DFT results

rubidium aluminum tungstate [P-3m1]
functional: DFT (r2SCAN)
unit cell volume (Z = 1): 201.4 Å³

InAlSb2 [R3m]
functional: rSCAN
conventional cell volume (hexagonal axes, 12 atoms): 387.4 Å³
volume per atom: 32.29 Å³

HfTe4 [P4/mcc]
functional: r2SCAN-L
volume of the unit cell (10 atoms): 322.7 Å³

La5Ru3Ga2 [I2_13]
functional: DFT (r2SCAN)
volume of the unit cell: 970.8 Å³
number of formula units Z: 4

NbSSe [P-3m1]
functional: GFN1-xTB (tight binding)
cell volume V (6 atoms): 102.3 Å³

Sr2La2O2Te3 [C2/m]
functional: DFT (PBEsol)
conventional cell volume (Z = 2): 512.8 Å³

YScSb [I4/mmm]
functional: DFT (PBEsol)
volume of the conventional unit cell: 297.9 Å³
number of atoms in the cell: 12
volume per atom: 24.82 Å³

lanthanum copper oxyselenide [P4/nmm]
functional: revPBE+D3
conventional cell volume: 138.6 Å³
number of atoms in the cell: 8

anatase-type zirconia
functional: optB88-vdW
unit cell volume: 175.2 Å³
number of formula units Z: 4

SrOs4Sb12 [Im-3]
functional: DFT (r2SCAN)
unit-cell volume: 826.5 Å³
number of formula units Z: 2

Ag16Cd7SnSi8S32 [Cm]
functional: HSEsol
cell volume V (Z = 2): 2788 Å³
volume per atom: 21.78 Å³

Pb2CuS3 [P-6]
functional: DFT (PBE)
unit cell volume (Z = 1): 177.6 Å³

cupric oxide [Cccm]
functional: DFT (PBEsol)
cell volume (24 atoms): 232.1 Å³

Ta [Im-3m]
functional: rev-vdW-DF2
volume of the unit cell (2 atoms): 35.91 Å³

Hf4Mo4N3 [P4/mmm]
functional: DFT (r2SCAN)
conventional cell volume (Z = 1): 154.4 Å³

Sr2MgZn [P4/mmm]
functional: DFT (r2SCAN)
unit-cell volume: 131.6 Å³
number of formula units Z: 1

nickel monocarbide [Fm-3m]
functional: AM05
unit-cell volume: 64.61 Å³
number of atoms in the cell: 8

tetragonal lead titanate [P4mm]
functional: hybrid DFT (HSE06)
remark: doubtful: it relaxed to a cell whose proportions differ from the given one's by over 8%
unit cell volume (Z = 1): 67.51 Å³

AgHf2(PO4)3 [R-3c]
functional: DFT (r2SCAN)
cell volume V (hexagonal axes): 1535 Å³
number of formula units Z: 6

Y2Ru3Ni [R-3m]
functional: DFT (PBEsol)
volume of the unit cell (hexagonal axes, Z = 3): 298.6 Å³

sodium cuprate(III) [Cmcm]
functional: DFT (r2SCAN)
unit cell volume (16 atoms): 206.2 Å³

GeHf2O6 [C2]
functional: DFT (PBEsol)
cell volume (18 atoms): 300.3 Å³

MgGa2SiN4 [I-42m]
functional: DFT (PBEsol)
unit cell volume (16 atoms): 175.5 Å³

zincblende aluminum arsenide
functional: BEEF-vdW
volume of the unit cell: 189.2 Å³
number of atoms in the cell: 8
volume per atom: 23.65 Å³

LaPtGe3 [I4mm]
functional: DFT (r2SCAN)
unit cell volume (10 atoms): 203.1 Å³
volume per atom: 20.31 Å³

Na3CoPt2Sn3 [P-62m]
functional: r2SCAN+rVV10
volume of the conventional unit cell (9 atoms): 181.3 Å³
volume per atom: 20.14 Å³

AgSeS [P2/m]
functional: DFT (r2SCAN)
volume of the conventional unit cell (6 atoms): 138.8 Å³
volume per atom: 23.14 Å³

beta-NaS [P63/mmc]
functional: hybrid DFT (HSE06)
unit cell volume (8 atoms): 178.6 Å³

Ga2AlSbTe3 [Cm]
functional: DFT (PBEsol)
cell volume: 424.4 Å³
number of atoms in the cell: 14

MgZnO2 [R3m]
functional: DFT (r2SCAN)
conventional cell volume (hexagonal axes, 12 atoms): 141.9 Å³

Pt2Zn [P6_3/mmc]
functional: PET-OMat-S (machine-learned potential)
conventional cell volume (Z = 2): 90.84 Å³
volume per atom: 15.14 Å³

Ni5PbAs [P4/mmm]
functional: HISS
unit-cell volume: 90.39 Å³
number of formula units Z: 1